{"compound": "Ag₂Au₅Al₂", "space_group": "C2/m, no. 12", "method": "r2SCAN", "principal component of the electric field gradient at the silver site [×10²¹ V/m²]": 2.75, "asymmetry parameter of the electric field gradient at Ag": 0.58, "principal component of the electric field gradient at the aluminum site [×10²¹ V/m²]": 1.79, "asymmetry parameter of the electric field gradient at Al": 0.54, "magnitude of the Al quadrupole coupling constant [MHz]": 6.36, "max. NQR freq. (Al) [MHz]": 1.81}
{"compound": "Zr2BiAs", "space_group": "P63/mmc", "system": "Mg substituting for Bi, 1 in 8", "method": "SevenNet-l3i5 (machine-learned potential)", "substitution energy [eV]": 1.99}
{"compound": "VSb3(PO4)6", "space_group": "P1", "method": "r2SCAN+U", "electron effective mass m* [m₀]": 0.77}
{"compound": "NbAu₂", "space_group": "Cmcm, no. 63", "method": "PBEsol", "near-Fermi-level density of states (DOS, window half-width ≈ 0.2 eV) [states/eV per atom]": 0.539, "modulus of rigidity (Hill average) [GPa]": 63.53, "E_VRH [GPa]": 172.3, "orientationally averaged unscreened plasma frequency [eV]": 3.518, "ρ_0λ averaged over transport directions [10⁻¹⁶ Ω m²]": 16.61, "Poisson's ratio (Hill)": 0.356}